First-principles data

Ni₃PdPt₂Fe₂ [C2/m] | hybrid DFT (HSE06) (remark: another spin order may be lower) | total magnetic moment: 10.93 μB per formula unit
Pt₂AcBaSb₂ [P-3m1] | DFT (PBEsol) | magnetic moment: 0.00 μB per formula unit